DFT results

[r2SCAN+rVV10] Ca3PN(100) deposited on Rb2HgO2(001): separation work = 0.61 J/m², minimum interfacial distance = 2.29 Å, interface dipole = 2.26 eV
[r2SCAN+U shifted to the HSE06 gap] NaCoF4 (space group P21/c): zero-frequency electronic refractive index = 1.53, electronic part of the relative permittivity (ε_el) = 2.35, refractive index at a wavelength of 589 nm = 1.56, long-wavelength refractive-index anisotropy = 0.098, birefringence Δn at 589 nm = 0.109, reciprocal dispersive power = 27
[sX-LDA] H6SeSBr2 (space group R3m): calculated direct band gap = 5.123 eV
[r2SCAN+rVV10] AcNb6Cl18 (space group R-3): calculated lowest direct bandgap = 1.03 eV, calculated band gap including spin-orbit coupling = 0.25 eV
[DFT-r2SCAN] Fe10AlB3 (space group Fm-3m): strain ε of the best symmetry-retaining coincidence lattice with MgO(001) = 21 %, minimum matching area on MgO(001) within 2% lattice mismatch = 115 Å², in-plane strain for the best simple symmetry-conserving match to (001)-oriented MgO = 21 %, misfit strain for the best simple lattice match to MgO(001) = 21.0 %
[r2SCAN+D4] Sb3AsTe6 (space group P21/m): interlayer sliding barrier = 18.41 meV/Å²
[DFT-r2SCAN] ordered SrIn0.5Al0.5 (space group Amm2): In 5s electron count per atom (filled states) = 1.4, occupied In 5s band center relative to the Fermi level = -5.34 eV, In 5p electron count per atom (filled states) = 2.9, occupied In 5p band center relative to the Fermi level = -1.44 eV, Al 3p electron count per atom (filled states) = 2.8, occupied Al 3p band center relative to the Fermi level = -1.31 eV
[r2SCAN+U] ZnCoAs2O7 (space group P21/c): energy above the ground-state hull = 17 meV per atom, calculated density = 4.78 g cm⁻³